Calculations on NaCdZnF6 (P42nm) with HSE06 yield a calculated electronic band gap of 0.00 eV. With r²SCAN+rVV10, we obtain for RhCo4 (R-3m) a calculated electronic band gap of 0.00 eV. With HSE06, we obtain for rhombohedral Bi2 La1 Y1 (R-3m, #166) a calculated electronic band gap of 0.00 eV. With HSE06, we obtain for monoclinic Hf1 O4 V1 (C2/m, #12) a calculated electronic band gap of 3.16 eV. Calculations on orthorhombic Ni1 Se4 Sn1 (Imma, #74) with HSE06 yield a calculated electronic band gap of 0.18 eV. With HSE06, we obtain for cubic In3 K3 Si20 (Pm-3n, #223) a calculated electronic band gap of 1.13 eV. With HSE06, we obtain for hexagonal Rb6 Sc1 Se4 (P63mc, #186) a calculated electronic band gap of 0.00 eV. With HSE06, we obtain for KLuMo2O8 (P-3m1) a calculated electronic band gap of 5.56 eV. Calculations on monoclinic K1 Na5 O8 P2 (P21, #4) with HSE06 yield a calculated electronic band gap of 5.78 eV. Calculations on triclinic Ag2 B2 S3 Se1 (P1, #1) (P1 order with 42% unlike pairs) with HSE06 yield a calculated electronic band gap of 2.77 eV. Calculations on tetragonal Au1 Cl6 Cs2 H1 (I4/mmm, #139) with HSE06 yield a calculated electronic band gap of 2.75 eV. Calculations on orthorhombic Am1 La1 S3 (Pnma, #62) with r²SCAN yield a calculated electronic band gap of 0.00 eV.